Simulation summary

When SnSr₂Zn₂ [C2/m, no. 12] is calculated with DFT-r2SCAN, the density of states at the Fermi energy including spin-orbit interaction is 0.32 per eV per atom.
When Au₃RhSr₆ [P2₁/c, no. 14] is calculated with DFT-r2SCAN, the density of states at the Fermi energy including spin-orbit interaction is 0.48 per eV per atom.
When Mo₁₄NbW [P4/mmm, no. 123] is calculated with DFT-r2SCAN, the density of states at the Fermi energy including spin-orbit interaction is 0.45 per eV per atom.
We ran DFT-r2SCAN on Mg5In5Sn2 [C2/m] and found that its density of states at the Fermi energy including spin-orbit interaction is 0.37 per eV per atom.
When RuIr2Ga4 [I4/mmm] is calculated with DFT-r2SCAN, the density of states at the Fermi energy including spin-orbit interaction is 0.33 per eV per atom.
When ordered La₅Sn₁.₅Ge₁.₅ [P6̄2m, no. 189] is calculated with DFT-r2SCAN, the density of states at the Fermi energy including spin-orbit interaction is 0.68 per eV per atom.
We ran DFT-r2SCAN on BiPd₆Zr [P4/mmm, no. 123] and found that its density of states at the Fermi energy including spin-orbit interaction is 0.42 per eV per atom.
We ran DFT-r2SCAN on TaRhPt2 [Amm2] and found that its density of states at the Fermi energy including spin-orbit interaction is 0.28 per eV per atom and its atomization energy per atom with SOC is 6.49 eV atom⁻¹.
When RhTa₆W₅ [Immm, no. 71] is calculated with DFT-r2SCAN, the density of states at the Fermi energy including spin-orbit interaction is 0.45 per eV per atom and the atomization energy per atom with SOC is 7.55 eV atom⁻¹.
When HfPd₉Sb₂ [P4/mmm, no. 123] is calculated with DFT-r2SCAN, the density of states at the Fermi energy including spin-orbit interaction is 0.49 per eV per atom.
When Ra2Cr2OSe2F2 [I4/mmm] is calculated with DFT-r2SCAN, the density of states at the Fermi energy including spin-orbit interaction is 0.11 per eV per atom.
We ran DFT-r2SCAN on Au₃BiSr₂Zn₄ [P4̄m2, no. 115] and found that its density of states at the Fermi energy including spin-orbit interaction is 0.43 per eV per atom.
We ran DFT-r2SCAN on La2PtGe3 [Pmm2] and found that its density of states at the Fermi energy including spin-orbit interaction is 0.41 per eV per atom.
When As₁₂Fe₄Sn [Im3̄, no. 204] is calculated with DFT-r2SCAN, the density of states at the Fermi energy including spin-orbit interaction is 0.23 per eV per atom.
When Ga₃Ir₄Ti [Pmma, no. 51] is calculated with DFT-r2SCAN, the density of states at the Fermi energy including spin-orbit interaction is 0.42 per eV per atom.
When AuCa₆Ga₅ [Cmmm, no. 65] is calculated with DFT-r2SCAN, the density of states at the Fermi energy including spin-orbit interaction is 0.49 per eV per atom.
We ran DFT-r2SCAN on Ga₄IrLa [Cmcm, no. 63] and found that its density of states at the Fermi energy including spin-orbit interaction is 0.32 per eV per atom.
When AuBa₃Pd [Amm2, no. 38] is calculated with DFT-r2SCAN, the density of states at the Fermi energy including spin-orbit interaction is 0.67 per eV per atom.
When Ta4BC2 [Cmcm] is calculated with DFT-r2SCAN, the density of states at the Fermi energy including spin-orbit interaction is 0.33 per eV per atom and the atomization energy per atom with SOC is 8.05 eV atom⁻¹.
We ran DFT-r2SCAN on AgIr₅S₈ [F4̄3m, no. 216] and found that its density of states at the Fermi energy including spin-orbit interaction is 0.42 per eV per atom.
When MoW₁₄Zr [Cmmm, no. 65] is calculated with DFT-r2SCAN, the density of states at the Fermi energy including spin-orbit interaction is 0.35 per eV per atom.
When LaAuIn [Imm2] is calculated with DFT-r2SCAN, the density of states at the Fermi energy including spin-orbit interaction is 0.43 per eV per atom.
When Ir₉La₂Y [R3̄m, no. 166] is calculated with DFT-r2SCAN, the density of states at the Fermi energy including spin-orbit interaction is 0.79 per eV per atom and the atomization energy per atom with SOC is 6.35 eV atom⁻¹.
When P₆Pd₂₁Sn₂ [Fm3̄m, no. 225] is calculated with DFT-r2SCAN, the density of states at the Fermi energy including spin-orbit interaction is 0.21 per eV per atom.
When CuFeIrZn [I4̄m2, no. 119] is calculated with DFT-r2SCAN, the density of states at the Fermi energy including spin-orbit interaction is 0.45 per eV per atom and the atomization energy per atom with SOC is 4.18 eV atom⁻¹.
We ran DFT-r2SCAN on Ca₂Cu₄GaSn₃ [P4̄m2, no. 115] and found that its density of states at the Fermi energy including spin-orbit interaction is 0.37 per eV per atom.
We ran DFT-r2SCAN on Ir₅NbV₄ [P4/mmm, no. 123] and found that its density of states at the Fermi energy including spin-orbit interaction is 0.78 per eV per atom and its atomization energy per atom with SOC is 6.25 eV atom⁻¹.
When HgTe₄V₂ [C2/m, no. 12] is calculated with r²SCAN+rVV10, the density of states at the Fermi energy including spin-orbit interaction is 0.41 per eV per atom.
When Al₂Ir₃La [P6/mmm, no. 191] is calculated with DFT-r2SCAN, the density of states at the Fermi energy including spin-orbit interaction is 0.60 per eV per atom and the atomization energy per atom with SOC is 5.94 eV atom⁻¹.
When In4Sn [C2/m] is calculated with DFT-r2SCAN, the density of states at the Fermi energy including spin-orbit interaction is 0.44 per eV per atom.
When Tl3Ce2MnSe6 [C2/m] is calculated with r²SCAN+rVV10, the density of states at the Fermi energy including spin-orbit interaction is 0.93 per eV per atom.
When Au₄Ba₂Ge₃Mg [P4̄m2, no. 115] is calculated with DFT-r2SCAN, the density of states at the Fermi energy including spin-orbit interaction is 0.37 per eV per atom.